Calculated properties

GaAlB2Sb4 in Cm | PET-MAD-S 1.6 (machine-learned potential) | cell volume V: 369.9 Å³ | number of formula units Z: 2 | volume per atom: 23.12 Å³
Ag₅IrCa₆ in Cmmm | r2SCAN | unit cell volume: 573.8 Å³ | number of formula units Z: 2
Nb₃TiS₈ in P3̄m1 | GFN1-xTB (tight binding) (remark: doubtful: it relaxed to a cell whose proportions differ from the given one's by over 8%) | conventional cell volume (Z = 1): 186.4 Å³
L12-ordered Pt₃Ni | PET-OMat-S (machine-learned potential) (remark: not the ground state) | cell volume V (Z = 1): 58.08 Å³
Zr₂BN in Cmcm | r2SCAN+rVV10 | conventional cell volume: 205.1 Å³ | number of formula units Z: 4 | volume per atom: 12.82 Å³
orthorhombic SrPbO3 in Pnma | HSEsol | cell volume V (20 atoms): 283.4 Å³ | volume per atom: 14.17 Å³
Cd₂Ge₂As₃P in C2 | r2SCAN+rVV10 | volume of the conventional unit cell: 387.2 Å³ | number of formula units Z: 2
TiAg₃LiS₄ in P4̄3m | SevenNet-0+D3(BJ) (machine-learned potential) | cell volume: 202.5 Å³ | number of atoms in the cell: 9 | volume per atom: 22.49 Å³
Ti₃S₅Te in P31m | r2SCAN+D3(BJ) | volume of the unit cell: 186.5 Å³ | number of atoms in the cell: 9 | volume per atom: 20.73 Å³
ytterbium iron garnet (Fe₅Yb₃O₁₂) | r2SCAN+U | conventional cell volume: 1859 Å³ | number of atoms in the cell: 160
VCsSeS₂ in P1̄ | r2SCAN+rVV10 | unit cell volume: 278.3 Å³ | number of atoms in the cell: 10
TlS₂IO₈ in C2/m | r2SCAN | volume of the conventional unit cell (Z = 2): 425.3 Å³ | volume per atom: 17.72 Å³